DFT results

SnI2 in Pnma
functional: r2SCAN+rVV10
volume: 39.8 Å³/atom

Br7 Ir3 Se1 in No. 156
functional: HSE
theoretical band gap: 2.38 eV

Br3 Ca2 Gd1 Si1 in No. 123
functional: r²SCAN
remark: the magnetic order is undecided
net moment: 1.00 μB/atom

BaSrNCl in R-3m
functional: r2SCAN+rVV10
volume: 24.9 Å³/atom

2H-SiC in P63mc, +1.5% shear strain between [0001] and [11-20]
functional: GGA-PBEsol
mean electron mass: 0.35 m_e
experimental value: unstrained SiC (6H, P63mc): electron mass = 0.69 m_e

zinc-blende CdSe in F-43m, -2.4% uniaxial strain along [001], other dimensions held
functional: bond-order (force field)
energy relative to the unstrained cell: 3.912 meV/atom
uniaxial stress, positive in tension: -1.957 GPa

KAgBr2 in P4/mmm
functional: r²SCAN
remark: doubtful: it includes the strain energy of another functional's geometry
energy of mixing from AgBr and KBr in the Fm-3m structure: 89.41 meV/atom

copper tin oxide CuSnO$_2$ in No. 99, two-dimensional crystal, number of layers: 2
functional: PBE+D3(BJ)
cleavage energy: 0.39 J/m2